DFT results

Compound; Space group; Functional; Excess of the least direct gap over the band gap by DD-r2SCANH [eV]
Ba2BiSbO6; C2/m; DD-r2SCANH with spin-orbit coupling; 1.15
AgInS2; Pna21; DD-r2SCANH with spin-orbit coupling; 0.00
monoclinic GaAlO3; C2/m; DD-r2SCANH with spin-orbit coupling; 0.05
ZnLiNaCl4; Pc, No. 7; DD-r2SCANH with spin-orbit coupling; 0.00
Y4LaN5; R-3m, No. 166; DD-r2SCANH with spin-orbit coupling; 0.22
NaLiTe; Pnma; DD-r2SCANH with spin-orbit coupling; 0.00
RbBe2(BO3)F2 (rubidium beryllium fluoroborate); R32, No. 155; DD-r2SCANH with spin-orbit coupling; 0.01
HfGaF7; Cmme, No. 67; DD-r2SCANH with spin-orbit coupling; 0.07
layered LiRhO2; R-3m; DD-r2SCANH with spin-orbit coupling; 0.03
HgSO4; Pmn21; DD-r2SCANH with spin-orbit coupling; 0.60
I-gold monobromide; -; DD-r2SCANH with spin-orbit coupling; 0.00
ZnTl2Se4; P1, No. 1; DD-r2SCANH with spin-orbit coupling; 0.34
Pb2BO3I; P321, No. 150; DD-r2SCANH with spin-orbit coupling; 0.17
CsBiMo2O8 (cesium bismuth molybdate); P-3m1, No. 164; DD-r2SCANH with spin-orbit coupling; 0.00
CsAuI4O12; C2, No. 5; DD-r2SCANH with spin-orbit coupling; 0.03
PaTlO4; R-3m, No. 166; DD-r2SCANH with spin-orbit coupling; 0.55
GaRhO3; P63/mmc; DD-r2SCANH with spin-orbit coupling; 0.14
LaPb3O4Cl; I4mm, No. 107; DD-r2SCANH with spin-orbit coupling; 0.06
PbPdF4; I4/mcm; DD-r2SCANH with spin-orbit coupling; 0.50